Simulation summary

## Cs3KAg2Sb2 (Pm)
DFT (PBEsol) results
vt (polycrystal): 1.168 km/s
Debye temperature from elastic constants: 115.3 K

## Mo₃PdSe₈ (No. 148)
SevenNet-l3i5 (machine-learned potential) results
vt (polycrystal): 2.178 km/s
Debye temperature from elastic constants: 268.3 K

## Ca3La3As2PS3 (Cm)
PET-MAD-S 1.6 (machine-learned potential) results
vt (polycrystal): 2.958 km/s
Debye temperature from elastic constants: 326.9 K

## Cu2Ni2AgAuIn4 (Cm)
PET-OMat-S (machine-learned potential) results
vt (polycrystal): 1.709 km/s
Debye temperature from elastic constants: 218.3 K

## Cs₂Cu₂HfSe₄ (No. 5)
MACE-MPA-0+D3(BJ) (machine-learned potential) results
vt (polycrystal): 1.533 km/s
Debye temperature from elastic constants: 167.0 K

## Lu3Sc3Al2N (Fmm2)
PET-OMAD-S (machine-learned potential) results
vt (polycrystal): 2.582 km/s
Debye temperature from elastic constants: 313.0 K

## CSi₃Sn₂ (No. 44)
hybrid DFT (HSE06) results
vt (polycrystal): 3.440 km/s
Debye temperature from elastic constants: 415.7 K

## Hg₂MgTe₅Zn₂ (No. 44)
DFT (PBEsol) results
vt (polycrystal): 1.607 km/s
Debye temperature from elastic constants: 169.9 K

## CdSSeTeZn₂ (No. 8)
hybrid DFT (HSE06) results
vt (polycrystal): 2.106 km/s
Debye temperature from elastic constants: 237.7 K